First-principles data

crystal	symmetry	functional	result
TlRhCl₆	C2, monoclinic	r2SCAN+rVV10	band centre from the valence band top (filled shells, Cl 3p) -2.55 eV
Sr₂YGaS₅	Cmc2₁, orthorhombic	r²SCAN	electronic permittivity 5.12; ionic permittivity 7.41; refractive index 2.26; birefringence 0.089; reflectance below the gap 0.150; electronic polarisability 29.9 Å³ per formula unit
LaAu₂GaGe	P4/nmm, tetragonal	r²SCAN	states at the Fermi level per eV per atom of its element (La 5d) 0.58; states at the Fermi level per eV per atom of its element (La 4f) 0.10; states at the Fermi level per eV per atom of its element (Au 5d) 0.089; states at the Fermi level per eV per atom of its element (Ga 4s) 0.050; states at the Fermi level per eV per atom of its element (Ga 4p) 0.27; states at the Fermi level per eV per atom of its element (Ge 4s) 0.036
K₄AgZn₃F₁₂	Im-3m, cubic	r²SCAN	distance to the next valence band of its spin 0.25 eV
K₂ThI₆	P-31m, trigonal	r2SCAN+rVV10	distance to the next valence band 0.01 eV
SnTcF₆	R-3, rhombohedral	r²SCAN	electron density of states mass 22 m_e; effective density of conduction states at 300 K 2.5e+21 per cm³; distance to the next conduction band of its spin 0.00 eV; hole mass 2.6 m_e; hole density of states mass 4.7 m_e; effective density of valence states at 300 K 2.6e+20 per cm³
Ca4AgCd3	R-3m	r²SCAN	resistivity times mean free path along worst axis 14.6 ×10⁻¹⁶ Ω m²
Cs₂Ac₂ZrSe₆	C2/m, monoclinic	r2SCAN+rVV10	nearest neighbours (Zr–Se) 2.73 Å; nearest neighbours (Ac–Se) 3.09 Å; nearest neighbours (Cs–Se) 3.58 Å